Computed values

At the DFT-r2SCAN level, Cr3MoO6 [R3] (temperature: 300) shows a four-phonon scattering fraction for heat-carrying modes at room temperature from the Boltzmann transport equation with r2SCAN of 1.9 %, a phonon mean-free-path at a normalised accumulated thermal conductivity of 0.5 at room temperature (Peierls–Boltzmann equation, r²SCAN) of 93.2 nm and a relative increase in r²SCAN κ_lat at room temperature on removing phonon-isotope scattering of 3.2 %.

At the r2SCAN+U level, Mn5O8 [#12] shows an rms displacement u_rms of Mn along [100] at T = 298 K of 0.066 Å, a Mn rms displacement from equilibrium along b, ⟨u_b²⟩^(1/2), at 298 K of 0.064 Å, an rms displacement of Mn along c at 298 K of 0.065 Å, an rms displacement u_rms of O along [100] at T = 298 K of 0.075 Å, an O rms displacement from equilibrium along b, ⟨u_b²⟩^(1/2), at 298 K of 0.071 Å and an rms displacement of O along c at 298 K of 0.072 Å.

At the r2SCAN+rVV10 level, Cu3AgPO2 [#1] (remark: the magnetic order is undecided) shows a max. atomic moment of 0.72 μB, a magnetization of 0.03 T, an absolute value of the spin polarization at E_F of 13 % and a FM stabilisation energy against the most favourable competing order of 0.0 meV per magnetic atom.

According to DFT-r2SCAN, Cs2Cu3ZrF12 [R-3m] has a 300 K effective density of valence-band states N_V of 5.3e+20 cm⁻³, an energy separation to the next valence band of the same spin of 0.02 eV and a splitting between the highest spin-up and highest spin-down valence states of 0.04 eV.

According to MACE-MPA-0 (machine-learned potential), Mg4S2SeTe [#121] has an arithmetic mean of the Voigt and Reuss shear moduli of 17.27 GPa, an E_Hill of 46.23 GPa, a c11 of 62.08 GPa, a c12 of 42.09 GPa, a c13 of 40.50 GPa and a c33 of 59.05 GPa.

At the r2SCAN+U level, CaMn2O6 [#12] shows an energy above the convex hull of 176 meV atom⁻¹ and a ρ_calc of 3.85 g/cc.

According to SevenNet-l3i5 (machine-learned potential), Dy2ScInO [#123] has a wavenumber of the lowest-lying optical phonon at the Brillouin zone centre (negative if imaginary) of 43.90 cm-1.

At the DFT-r2SCAN level, La3Tm [#221] shows a ρ_calc of 6.87 g/cc and a total DOS at the Fermi energy of 1.19 per eV per atom.

According to DFT-r2SCAN, Sn substituting for Si in Ti3C2Si [P63/mmc] (1 in 8) has a lattice constant a of 3.076 Å, a unit-cell edge length c of 17.82 Å, an average bond length at the dopant site (6 nearest neighbors) of 2.798 Å and a relative change in volume per atom of 1.342 %.

According to r2SCAN+U, K2UBr4F2 [#12] has an average volume per atom of 29.6 Å³ per atom.

According to r2SCAN+rVV10 with HSE06 band edges, WTeS on MoSi2N4 has a conduction-band edge of WTeS above that of MoSi2N4 of -0.780 eV.

At the DFT-r2SCAN level, Sc3Mg2Ni3 [#193] shows a Sc 3d contribution to N(E_F) in states per eV per Sc atom of 1.04 and a Ni 3d contribution to N(E_F) in states per eV per Ni atom of 0.36.